First-principles data

Cm₂SeCl₄ (space group #15) by r2SCAN+rVV10 => barycentre of the filled part of the Cl 3p band referenced to the valence band edge E_v -2.95 eV
CuCoHfS4 (space group Imma) by r2SCAN => barycentre of the filled part of the S 3p band referenced to the valence band edge E_v -3.77 eV